Co2MnNi4Pd in #47; MACE-MPA-0 (machine-learned potential); conventional cell volume 94.34 Å³; number of atoms in the cell 8; volume per atom 11.79 Å³
NaO4Ti2 in #11; r2SCAN+U; conventional cell volume (Z = 2) 174.6 Å³
Al3SbTe3 in #8; r2SCAN+rVV10; conventional cell volume 446.6 Å³; number of atoms in the cell 14; volume per atom 31.90 Å³
RhGeO4 in Cmmm; DFT (PBEsol); conventional cell volume (12 atoms) 119.0 Å³; volume per atom 9.915 Å³
AuCo2Lu2Mg3Y in #38; DFT (r2SCAN); conventional cell volume 357.5 Å³; number of atoms in the cell 18
CaHgSe3Sn in #174; MACE-MPA-0 (machine-learned potential); conventional cell volume (6 atoms) 207.6 Å³; volume per atom 34.59 Å³
Ni2Ti3 in #164; DFT (PBE); conventional cell volume (5 atoms) 77.20 Å³
AuCo3FeTi in #160; EAM (force field); conventional cell volume (hexagonal axes) 237.5 Å³; number of formula units Z 3
GeMnS4 in #12; r2SCAN+rVV10; conventional cell volume 227.5 Å³; number of formula units Z 2
NaMn3O6 in C2/m; r2SCAN+U; conventional cell volume (20 atoms) 247.2 Å³
GaNi6Zr in #123; hybrid DFT (HSE06); conventional cell volume (Z = 1) 95.33 Å³
LiNa5PSb in #187; DFT (r2SCAN); conventional cell volume (8 atoms) 194.6 Å³
CdTe2Zn in #156; r2SCAN+rVV10; conventional cell volume 125.2 Å³; number of atoms in the cell 4
GeO8Ti3 in #21; DFT (r2SCAN); conventional cell volume (24 atoms) 268.3 Å³
TiMo2TaSi4 in Pmm2; DFT (r2SCAN); conventional cell volume 120.4 Å³; number of formula units Z 1
C6CdCu2K2N6 in #8; DFT (r2SCAN); conventional cell volume (Z = 2) 639.2 Å³; volume per atom 18.80 Å³
cotunnite-type tin dichloride in #62; rev-vdW-DF2; conventional cell volume 318.7 Å³; number of atoms in the cell 12
CoGe2Mn2Rh in #187; AM05; conventional cell volume (6 atoms) 76.10 Å³
AgCuMnSiTe4 in #82; PET-OMat-S (machine-learned potential); conventional cell volume 468.0 Å³; number of atoms in the cell 16; volume per atom 29.25 Å³
AuCoCu4Sn6 in #164; DFT (r2SCAN); conventional cell volume 226.7 Å³; number of atoms in the cell 12; volume per atom 18.89 Å³
Au5V in #123; TM (remark: not the ground state; doubtful); conventional cell volume (6 atoms) 98.59 Å³
MgY2Cu in Cmmm; hybrid DFT (HSE06); conventional cell volume 198.3 Å³; number of atoms in the cell 8
rock-salt lanthanum monoarsenide; MACE-MPA-0 (machine-learned potential); conventional cell volume 238.7 Å³; number of atoms in the cell 8
BaO6RhTe in #149; MACE-MPA-0 (machine-learned potential); conventional cell volume 143.7 Å³; number of atoms in the cell 9
BiPO4 in I41/a; r2SCAN+rVV10; conventional cell volume (Z = 4) 279.4 Å³; volume per atom 11.64 Å³
BaO6PbTi2 in #99; DFT (PBEsol); conventional cell volume (Z = 1) 124.9 Å³
cadmium metagermanate (CdGeO3) in #15; DFT (r2SCAN); conventional cell volume (40 atoms) 520.8 Å³
C2BiO3 in C2/m; HSE06+D3; conventional cell volume 343.2 Å³; number of formula units Z 4
LiAu2Sb2 in I4/mmm; PET-OMAD-S (machine-learned potential); conventional cell volume (Z = 2) 243.7 Å³
H6IrKRb2 in #225; DFT (r2SCAN); conventional cell volume 624.4 Å³; number of atoms in the cell 40
GaHf2Te in #63; r2SCAN+rVV10; conventional cell volume (16 atoms) 344.6 Å³
Ge3Si2C in Imm2; GFN1-xTB (tight binding); conventional cell volume 229.1 Å³; number of atoms in the cell 12